First-principles data

Formula & Space group & Case & Functional & Ordering energy by a learned potential, in cells that it relaxed and DFT didn't [meV per atom] \\
\hline
ScNi2In & Fm-3m & pair: In Sc & a learned potential, in random cells that it relaxed and DFT didn't & 98 \\
Mg6GaGe2 & Immm & pair: Ga Ge & a learned potential, in random cells that it relaxed and DFT didn't & -1 \\